DFT results

Compound  Symmetry  Theory  Remark  Energy of mixing from Li2MgCoN2 and Li2CdCoN2 in the R3m structure [meV/atom]
Li4MgCdCo2N4  Pm  r2SCAN+rVV10  not the ground state; doubtful: the cell and its end members may not have kept one structure  -7.695